Computed values

With HSE06+SOC, we obtain for the junction between InP and MgSe (substrate: MgSe(110)) a hole barrier from the first layer into the second of 1.447 eV, a computed first layer's gap of 1.271 eV and a computed second layer's gap of 3.523 eV.
With a dielectric-dependent hybrid+SOC, we obtain for KNbO3/BaTiO3 on KNbO3(001) a hole barrier from the first layer into the second of -0.143 eV, a computed first layer's gap of 2.889 eV and a computed second layer's gap of 3.184 eV.
Calculations on the junction between KTaO<sub>3</sub> and SrSnO<sub>3</sub> (substrate: KTaO<sub>3</sub>(001)) with a dielectric-dependent hybrid+SOC yield a hole barrier from the first layer into the second of 0.433 eV, a computed first layer's gap of 3.775 eV and a computed second layer's gap of 4.530 eV.
With HSE06+SOC, we obtain for GaN/In0.25Al0.75N on GaN(10−10) (remark: this method failed a lab check: barrier for holes) a hole barrier from the first layer into the second of 0.287 eV.
Calculations on the junction between PbHfO<sub>3</sub> and Pb<sub>0.5</sub>Sr<sub>0.5</sub>HfO<sub>3</sub> (substrate: Ba<sub>0.5</sub>Ca<sub>0.5</sub>HfO<sub>3</sub>(001)) with a dielectric-dependent hybrid+SOC yield a hole barrier from the first layer into the second of -0.0503 eV, a computed first layer's gap of 3.58 eV and a computed second layer's gap of 4.23 eV.
With HSE06+SOC, we obtain for GaSb/Zn0.625Mg0.375Se0.1875Te0.8125 on GaSb(110) a hole barrier from the first layer into the second of 1.153 eV, a computed first layer's gap of 0.593 eV and a computed second layer's gap of 2.147 eV.
With a dielectric-dependent hybrid+SOC, we obtain for the junction between AgNb0.5Ta0.5O3 and LaY0.25Al0.75O3 (substrate: LaY0.25Al0.75O3(001)) a hole barrier from the first layer into the second of 0.791 eV, a computed first layer's gap of 2.631 eV and a computed second layer's gap of 6.394 eV.
With a dielectric-dependent hybrid+SOC, we obtain for LaScO3/KNbO3 on NdScO3(001) a hole barrier from the first layer into the second of -0.172 eV, a computed first layer's gap of 6.184 eV and a computed second layer's gap of 2.856 eV.
Calculations on GaN/Al0.875Ga0.125N on Al0.1875Ga0.8125N(0001) with HSE06+SOC (remark: this method failed a lab check: barrier for holes) yield a hole barrier from the first layer into the second of 0.531 eV.